DFT results

Q: What does r2SCAN+rVV10 give for CuMnTeSe (R3m)?
A: The convex hull distance ΔE_hull is 82 meV/atom, the crystal binding energy relative to isolated atoms is 3.62 eV per atom, the N(EF) is 0.45 per eV per atom, the bare Sommerfeld coefficient is 4.28 mJ/(mol K²), the mass density is 5.49 g/cm3 and the formation enthalpy with spin-orbit coupling is -0.415 eV per atom.

Task: estimate the DFT-r2SCAN result for Zr2TiS4 (C2/m).
Answer: convex hull distance ΔE_hull 54 meV/atom, crystal binding energy relative to isolated atoms 5.73 eV per atom, N(EF) 0.38 per eV per atom, bare Sommerfeld coefficient 6.23 mJ/(mol K²) and mass density 4.38 g/cm3

Task: estimate the DFT-r2SCAN result for Cr5FeIr6 (Immm).
Answer: convex hull distance ΔE_hull 0.0 meV/atom, crystal binding energy relative to isolated atoms 5.66 eV per atom, N(EF) 0.92 per eV per atom, bare Sommerfeld coefficient 26.0 mJ/(mol K²), mass density 15.06 g/cm3 and formation enthalpy with spin-orbit coupling -0.254 eV per atom

Q: What does DFT-r2SCAN give for ScTiNiSi2 (C2/m)?
A: The convex hull distance ΔE_hull is 30 meV/atom, the crystal binding energy relative to isolated atoms is 5.38 eV per atom, the N(EF) is 0.45 per eV per atom, the bare Sommerfeld coefficient is 5.35 mJ/(mol K²) and the mass density is 4.63 g/cm3.